| formula | space group | method | lowest zone-centre optic mode frequency (negative when imaginary) [cm⁻¹] |
|---|---|---|---|
| KMg4Bi3 | R-3m | PET-MAD-S 1.6 (machine-learned potential) | 40.48 |